Computed values

crystal	space group	case	functional	remark	result
Sr2AlSbO6	P4/mmm	-	r2SCAN meta-GGA	-	average electron effective mass 0.38 m0
TaTiC	R3m	-	LAK	doubtful: it includes the strain energy of another functional's geometry	formation energy from the elements -0.6 eV per atom
CuZrTaS5	Cmc21	-	r²SCAN+rVV10, averaged at 300 K	-	mean hole effective mass m_h* 0.46 m0
CdTeMoO6	P-421m	2D form, layer count 1	r²SCAN+D3(BJ)	-	cleavage energy E_cl 0.6 J/m2
r-BN	R3m	sheet, 5 layers	rev-vdW-DF2	-	cleavage energy E_cl 0.4 J/m2
TiWC	P3m1	-	r²SCAN+SOC	-	V/N 12 Å³/atom
Zn2SeBr2	P-4m2	-	HSE06+D3	-	V/N 26 Å³/atom
NaTiSe2	R-3m	at the lattice parameters of NaTiS2	DFT-LDA	-	density of states within about 0.2 eV of the Fermi energy 0.519 states/eV per atom; mean carrier speed at the Fermi energy 3.674 10⁵ m/s
Na2Rh(OH)6	P-1	-	r²SCAN+rVV10	-	density 3.26 g/cm³; energy relative to the most stable decomposition products 4 meV/atom; cohesive energy 3.85 eV per atom
RbLiTe	P4/nmm	-	r2SCAN meta-GGA	-	net magnetization 0.0 μB per atom
HgZn2Te3	I-4m2	-	vdW-DF-C09	-	calculated E_g^dir 0.427 eV
Na4HI3	Pm-3m	-	DFT-LDA	-	calculated bandgap 2.9 eV